According to r2SCAN with hybrid band edges, amorphous Tm0.9Ti0.1O1.55 on 4H-SiC (remark: a learned potential made the glass; this method failed a lab check: barrier for electrons; 4f levels left out) has a band offset CBM(Tm0.9Ti0.1O1.55) − CBM(4H-SiC) of 0.196 eV.
At the r2SCAN+rVV10 with HSE06 band edges level, Fm-3m ScSb(100) on F-43m BeSe(100) (remark: this method failed a lab check: a barrier's change between two metals on one substrate) shows a φBn of 1.91 eV and a φBp of 1.43 eV.